First-principles data

Within GGA-PBEsol, YSc3C2Te2 (P3m1) is found to have a volume of the conventional unit cell of 148.7 Å³, a number of formula units Z of 1 and a volume per atom of 18.58 Å³.
BaGaBO3F2 (P6_3/m) was studied in PET-MAD-S 1.6+D3(BJ) (machine-learned potential), where its volume of the conventional unit cell (16 atoms) equals 195.7 Å³.